DFT results

Task: estimate the r2SCAN+rVV10 shifted to the HSE06 gap result for La2ThSe5 (Pnma).
Answer: long-wavelength limit of the optical refractive index n∞ 2.84, high-frequency dielectric constant ε∞ 8.05, n(589 nm) 3.15, birefringence in the long-wavelength limit 0.031, optical anisotropy Δn (589 nm) 0.063 and threshold energy for direct absorption of 1 per micrometer 2.40 eV

Task: estimate the r2SCAN shifted to the HSE06 gap result for Bi2NdLi3S6 (C2/m).
Answer: long-wavelength limit of the optical refractive index n∞ 2.79, high-frequency dielectric constant ε∞ 7.81, n(589 nm) 3.06, birefringence in the long-wavelength limit 0.131, optical anisotropy Δn (589 nm) 0.180 and V-number 8.3

Q: What does r2SCAN+rVV10 shifted to the HSE06 gap give for SrNaRbCl4 (P21/m)?
A: The long-wavelength limit of the optical refractive index n∞ is 1.59, the high-frequency dielectric constant ε∞ is 2.52, the n(589 nm) is 1.61, the birefringence in the long-wavelength limit is 0.018, the optical anisotropy Δn (589 nm) is 0.018 and the V-number is 47.

Q: What does r2SCAN+rVV10 shifted to the HSE06 gap give for In2FeTe4 (I-42m)?
A: The long-wavelength limit of the optical refractive index n∞ is 2.90, the high-frequency dielectric constant ε∞ is 8.40, the n(589 nm) is 3.62, the birefringence in the long-wavelength limit is 0.089, the optical anisotropy Δn (589 nm) is 0.179 and the threshold energy for direct absorption of 1 per micrometer is 1.66 eV.